Crystal & Space group & Theory & Result \\
\hline
orthorhombic Mn$_{3}$GaN & Cmcm & r2SCAN meta-GGA & volume of the unit cell (Z = 4) 245.8 Å³ \\
orthorhombic PdOsS$_{3}$ & Pca2$_{1}$ & r²SCAN+rVV10 & conventional cell volume (80 atoms) 1238 Å³ \\
rhombohedral Mg$_{2}$AlIn$_{3}$Se$_{8}$ & R-3m & PET-OMAD-S (machine-learned potential) & volume of the conventional unit cell (hexagonal axes) 1040 Å³; number of formula units Z 3; volume per atom 24.77 Å³ \\
Zn2TeSe & Cm & Stillinger-Weber (force field) & cell volume V (16 atoms) 530.6 Å³ \\
monoclinic Cs$_{2}$ScAlTe$_{4}$ & C2 & DFT-LDA & cell volume V (16 atoms) 612.7 Å³ \\
triclinic C$_{16}$H$_{16}$N$_{2}$Se$_{4}$ & P-1 & r²SCAN+D3(BJ) & volume of the unit cell (38 atoms) 421.3 Å³ \\
orthorhombic TaNiTe$_{5}$ & Cmcm & r²SCAN+rVV10 & conventional cell volume (Z = 4) 747.3 Å³; volume per atom 26.69 Å³ \\
rhombohedral BaTiO$_{3}$ & R3m & r²SCAN+rVV10 & unit cell volume (hexagonal axes, 15 atoms) 192.6 Å³ \\
Zr6FeBi2 & P-62m & HSE06 hybrid DFT & unit cell volume 196.4 Å³; number of formula units Z 1; volume per atom 21.82 Å³ \\
hexagonal Ba$_{3}$NAs & P6$_{3}$/mmc & rev-vdW-DF2 & conventional cell volume (Z = 2) 314.6 Å³; volume per atom 31.46 Å³ \\
CsRb3P2Br10 & Pmm2 & HSE06 hybrid DFT & cell volume 606.8 Å³; number of atoms in the cell 16 \\
monoclinic Ba$_{3}$Al$_{2}$Bi$_{4}$ & C2/c & r²SCAN+rVV10 & unit-cell volume (Z = 4) 1360 Å³ \\
fcc Co & - & GGA-PBEsol & unit-cell volume (4 atoms) 41.50 Å³ \\
monoclinic Tb$_{4}$N$_{2}$Se$_{3}$ & C2/m & r²SCAN+rVV10 & cell volume V 412.0 Å³; number of atoms in the cell 18; volume per atom 22.89 Å³ \\
orthorhombic Y$_{3}$MgIn$_{2}$ & Cmmm & r2SCAN meta-GGA & cell volume V (Z = 2) 320.0 Å³ \\
rhombohedral Ti$_{7}$V$_{6}$N$_{13}$ & R-3 & r2SCAN meta-GGA & conventional cell volume (hexagonal axes) 724.6 Å³; number of formula units Z 3 \\